First-principles data

## orthorhombic Cs₂S₂ in #71
r2SCAN+rVV10 results
number of 5p electrons per cesium atom in filled states: 6.0
occupied Cs 5p band centre relative to the VBM: -8.62 eV
number of 3p electrons per sulfur atom in filled states: 4.9
occupied S 3p band centre relative to the VBM: -2.19 eV